a tetragonal NbAs (101) contact to orthorhombic LaYO₃ (001) was studied in r²SCAN+rVV10 with HSE06 band edges (remark: this method failed a lab check: a barrier's change between two metals on one substrate), where its electron barrier equals 2.66 eV and its hole barrier equals 3.69 eV.
Within r²SCAN with HSE06 band edges, a WB₂ contact on AlN (101̄0) (remark: this method failed its lab check) is found to have an electron barrier of 2.45 eV and a hole barrier of 3.16 eV.
AlF₃ (112̄0) with an Au (111) overlayer was studied in r²SCAN+rVV10 with HSE06 band edges, where its electron barrier equals 2.16 eV.
Within r²SCAN with HSE06 band edges, a LaSi contact on Cd₂SeTe (001) (remark: this method failed a lab check: a barrier's change between two contacts on one III–V crystal; this method failed a lab check: a barrier's change between two nitrides or other such compounds on Si or Ge) is found to have an electron barrier of -0.260 eV and a hole barrier of 1.36 eV.
a cubic PrH₂ (111) contact to hexagonal AlN (101̄0) was studied in r²SCAN+rVV10 with HSE06 band edges (remark: this method failed a lab check: a barrier's change between two metals on one substrate; 4f levels left out), where its electron barrier equals 2.41 eV and its hole barrier equals 3.23 eV.
Within r²SCAN+rVV10 with HSE06 band edges, a cubic BaNbO₃ (111) contact to rhombohedral AlF₃ (0001), coincidence cell 4 (remark: this method failed a lab check: a barrier's change between two metals on one substrate) is found to have an electron barrier of 1.94 eV and a hole barrier of 8.81 eV.
a tetragonal Ta₂Ni (101) contact to trigonal SrMg₂N₂ (0001) was studied in r²SCAN+rVV10 with HSE06 band edges (remark: this method failed a lab check: a barrier's change between two metals on one substrate), where its electron barrier equals 0.83 eV and its hole barrier equals 2.12 eV.
an orthorhombic ZrGe₂ (001) contact to monoclinic CaGa₄O₇ (110) was studied in r²SCAN+rVV10 with HSE06 band edges (remark: this method failed a lab check: a barrier's change between two metals on one substrate), where its electron barrier equals 0.764 eV and its hole barrier equals 3.72 eV.